Computed values

Q: What does r²SCAN give for Ni9In7Ga2 (P6/mmm)?
A: The electron-phonon resistivity at 300 K is 10.4 μΩ cm.

Task: estimate the r²SCAN result for WTaGeSi$_3$ (Amm2, #38).
Answer: electron-phonon resistivity at 300 K 13.4 μΩ cm